## SiLaBOxNy glass (Si:La:B = 65:30:5, O:N = 85:15)
r2SCAN+rVV10 results
remark: a learned potential made the glass
vibrational entropy (300 K): 2.01 k_B per atom
ZPVE: 91.5 meV atom⁻¹

## cubic AlFeHfMn (F-43m, No. 216)
DFT-r2SCAN results
E_hull: 100 meV atom⁻¹
E_coh per atom: 4.69 eV/atom
total DOS at the Fermi energy: 0.29 per eV per atom
Sommerfeld constant without mass enhancement: 2.76 mJ/(mol K²)
ρ: 8.81 g/cm³
ΔE_f with SOC: -0.229 eV/atom

## tetragonal AsAu3Ba2Sn4 (P-4m2, No. 115)
DFT-r2SCAN results
E_hull: 39 meV atom⁻¹
E_coh per atom: 3.63 eV/atom
total DOS at the Fermi energy: 0.39 per eV per atom
Sommerfeld constant without mass enhancement: 9.2 mJ/(mol K²)
ρ: 8.80 g/cm³
ΔE_f with SOC: -0.616 eV/atom

## Fe65Nb20Si15 glass
DFT-r2SCAN results
remark: a learned potential made the glass; some cells are partly ordered
vibrational entropy (300 K): 3.48 k_B per atom
ZPVE: 38.6 meV atom⁻¹

## tetragonal BCaCo2Si (I4mm, No. 107)
DFT-r2SCAN results
E_hull: 87 meV atom⁻¹
E_coh per atom: 4.84 eV/atom
total DOS at the Fermi energy: 0.42 per eV per atom
Sommerfeld constant without mass enhancement: 5.00 mJ/(mol K²)
ρ: 4.78 g/cm³

## CaAg2Au4Sn (R-3m)
DFT-r2SCAN results
E_hull: 93 meV atom⁻¹
E_coh per atom: 3.36 eV/atom
total DOS at the Fermi energy: 0.24 per eV per atom
Sommerfeld constant without mass enhancement: 4.56 mJ/(mol K²)
ρ: 12.28 g/cm³
ΔE_f with SOC: -0.255 eV/atom

## orthorhombic Ba3S5Si (Pnma, No. 62)
r2SCAN+rVV10 results
Cv (T = 50 K): 74.7 J/(mol K)
Cv (T = 100 K): 137.7 J/(mol K)
Cv (T = 200 K): 185.4 J/(mol K)
Cv (T = 298 K): 203.4 J/(mol K)
Cv (T = 600 K): 218.7 J/(mol K)
Cv (T = 1000 K): 222.3 J/(mol K)

## rhombohedral AlAuS2 (R-3m, No. 166)
a learned potential, harmonic, on a structure that the potential relaxed and DFT didn't results
upper edge divided by lower edge of the lowest-frequency gap in the phonon spectrum computed with a machine-learning force field (1 without a gap): 1
zero-point energy from a machine-learned potential: 46.7 meV atom⁻¹
S_vib (298 K, MLIP): 116.4 J/(mol K)

## orthorhombic Ba4CuGa3 (Pmm2, No. 25)
DFT-r2SCAN results
E_hull: 42 meV atom⁻¹
E_coh per atom: 2.91 eV/atom
total DOS at the Fermi energy: 0.91 per eV per atom
Sommerfeld constant without mass enhancement: 17.12 mJ/(mol K²)
ρ: 5.07 g/cm³

## orthorhombic Ca3PSb (Pmmn, No. 59)
r2SCAN+rVV10 results
vibrational entropy at 50 K: 20.5 J/(mol K)
vibrational entropy at 100 K: 61.5 J/(mol K)
vibrational entropy at 200 K: 128.5 J/(mol K)
vibrational entropy at 298 K: 174.0 J/(mol K)
vibrational entropy at 600 K: 258.5 J/(mol K)
vibrational entropy at 1000 K: 321.5 J/(mol K)

## orthorhombic AuBNb (Cmcm, No. 63)
DFT-r2SCAN results
E_hull: 66 meV atom⁻¹
E_coh per atom: 5.85 eV/atom
total DOS at the Fermi energy: 0.32 per eV per atom
Sommerfeld constant without mass enhancement: 2.25 mJ/(mol K²)
ρ: 12.37 g/cm³
ΔE_f with SOC: -0.513 eV/atom

## orthorhombic Cr5RuTa6 (Immm, No. 71)
DFT-r2SCAN results
E_hull: 63 meV atom⁻¹
E_coh per atom: 6.01 eV/atom
total DOS at the Fermi energy: 0.64 per eV per atom
Sommerfeld constant without mass enhancement: 18.2 mJ/(mol K²)
ρ: 13.39 g/cm³
ΔE_f with SOC: -0.064 eV/atom

## orthorhombic Al2HfSi (Cmcm, No. 63)
DFT-r2SCAN results
E_hull: 85 meV atom⁻¹
E_coh per atom: 4.90 eV/atom
total DOS at the Fermi energy: 0.29 per eV per atom
Sommerfeld constant without mass enhancement: 2.68 mJ/(mol K²)
ρ: 6.63 g/cm³
ΔE_f with SOC: -0.349 eV/atom

## orthorhombic CaCoGe3 (Cmmm, No. 65)
DFT-r2SCAN results
E_hull: 35 meV atom⁻¹
E_coh per atom: 4.03 eV/atom
total DOS at the Fermi energy: 0.48 per eV per atom
Sommerfeld constant without mass enhancement: 5.70 mJ/(mol K²)
ρ: 5.71 g/cm³

## Ti2ScN (P63/mmc)
PBEsol+DMFT results
electronic specific heat coefficient: 12.404 mJ/(mol K²)

## tetragonal C4CoFeMn2 (I-4, No. 82), -2.4% strain applied along the [001] axis
PBEsol+DMFT results
electronic specific heat coefficient: 28.296 mJ/(mol K²)

## hexagonal B4HfSc (P6/mmm, No. 191)
DFT-r2SCAN results
E_hull: 5 meV atom⁻¹
E_coh per atom: 6.86 eV/atom
total DOS at the Fermi energy: 0.21 per eV per atom
Sommerfeld constant without mass enhancement: 3.00 mJ/(mol K²)
ρ: 7.41 g/cm³
ΔE_f with SOC: -0.997 eV/atom

## LaPdGaSi (Cmcm)
PBEsol+DMFT results
electronic specific heat coefficient: 4.820 mJ/(mol K²)

## tetragonal CaIrLa2Y (P4/mmm, No. 123)
DFT-r2SCAN results
E_hull: 77 meV atom⁻¹
E_coh per atom: 4.61 eV/atom
total DOS at the Fermi energy: 1.33 per eV per atom
Sommerfeld constant without mass enhancement: 15.65 mJ/(mol K²)
ρ: 5.50 g/cm³
ΔE_f with SOC: -0.359 eV/atom

## trigonal As3GeHf4 (P-3m1, No. 164)
DFT-r2SCAN results
E_hull: 0.0 meV atom⁻¹
E_coh per atom: 5.79 eV/atom
total DOS at the Fermi energy: 0.32 per eV per atom
Sommerfeld constant without mass enhancement: 6.08 mJ/(mol K²)
ρ: 10.57 g/cm³
ΔE_f with SOC: -1.048 eV/atom

## Sr3In2Ge3O12 (Ia-3d)
DFT-r2SCAN results
vibrational entropy at 50 K: 24 J/(mol K)
vibrational entropy at 100 K: 96 J/(mol K)
vibrational entropy at 200 K: 260 J/(mol K)
vibrational entropy at 298 K: 400 J/(mol K)
vibrational entropy at 600 K: 700 J/(mol K)
vibrational entropy at 1000 K: 942 J/(mol K)

## LiScPtAl (F-43m)
DFT-r2SCAN results
E_hull: 0.0 meV atom⁻¹
E_coh per atom: 4.66 eV/atom
total DOS at the Fermi energy: 0.72 per eV per atom
Sommerfeld constant without mass enhancement: 6.80 mJ/(mol K²)
ρ: 7.21 g/cm³
ΔE_f with SOC: -0.936 eV/atom

## tetragonal Ba2CoNZn (P4/mmm, No. 123)
PBEsol+DMFT results
electronic specific heat coefficient: 6.820 mJ/(mol K²)

## monoclinic Au8Ga2Sc (C2/m, No. 12)
DFT-r2SCAN results
E_hull: 57 meV atom⁻¹
E_coh per atom: 3.66 eV/atom
total DOS at the Fermi energy: 0.19 per eV per atom
Sommerfeld constant without mass enhancement: 5.0 mJ/(mol K²)
ρ: 14.72 g/cm³
ΔE_f with SOC: -0.302 eV/atom

## hexagonal Rh2Te (P-62m, No. 189)
DFT-r2SCAN results
E_hull: 82 meV atom⁻¹
E_coh per atom: 4.57 eV/atom
total DOS at the Fermi energy: 0.38 per eV per atom
Sommerfeld constant without mass enhancement: 2.70 mJ/(mol K²)
ρ: 11.04 g/cm³
ΔE_f with SOC: -0.167 eV/atom

## L21 Co2SnTi
PBEsol+DMFT results
electronic specific heat coefficient: 26.432 mJ/(mol K²)

## SiMgBCaOxNy glass (Si:Mg:B:Ca = 54:27:10:9, O:N = 77:23)
r2SCAN+rVV10 results
remark: a learned potential made the glass
vibrational entropy (300 K): 1.68 k_B per atom
ZPVE: 98.0 meV atom⁻¹

## Zr4Ti3 (P-6), double counting: fixed, bands: pbesol, kelvin: 600
PBEsol+DMFT at 600 K with a fixed double counting results
smaller of the magnetic-ion shares of the valence and conduction band edge states in DMFT, taken as 0 when no gap exists or a wide band sets it: 0.00 %
electronic heat capacity coefficient by DMFT: 21.28 mJ/(mol K²)

## L12 Rh3Sc
DFT-r2SCAN results
Cv (T = 50 K): 26.0 J/(mol K)
Cv (T = 100 K): 64.4 J/(mol K)
Cv (T = 200 K): 88.4 J/(mol K)
Cv (T = 298 K): 94.4 J/(mol K)
Cv (T = 600 K): 98.4 J/(mol K)
Cv (T = 1000 K): 99.2 J/(mol K)

## orthorhombic AuCuZn3 (Cmcm, No. 63)
DFT-r2SCAN results
E_hull: 39 meV atom⁻¹
E_coh per atom: 2.48 eV/atom
total DOS at the Fermi energy: 0.23 per eV per atom
Sommerfeld constant without mass enhancement: 2.65 mJ/(mol K²)
ρ: 10.76 g/cm³
ΔE_f with SOC: -0.138 eV/atom

## C40 TaSi2 (P6422)
Eliashberg theory (on r2SCAN's linear response, with PBEsol's spin-orbit correction) results
r2SCAN electronic specific heat coefficient γ, including any spin-orbit correction: 3.15 mJ/(mol K²)
T_c (anisotropic Eliashberg, r2SCAN, any SOC correction included): 0.5 K
total EPC strength: 0.40
superconducting critical temperature T_c (isotropic Migdal–Eliashberg, r2SCAN, with any spin–orbit coupling correction): 0.4 K
intrinsic London penetration depth from r²SCAN, with any correction for spin-orbit coupling: 64 nm
intrinsic coherence length ξ_0 (r²SCAN, SOC-corrected where applicable): 1079 nm
measured: Sommerfeld coefficient 3.21 mJ/(mol K²) (low-temperature specific heat)

## cubic AgNi4Se8 (F-43m, No. 216), +0.8% strain applied along the [111] axis
PBEsol+DMFT results
electronic specific heat coefficient: 24.65 mJ/(mol K²)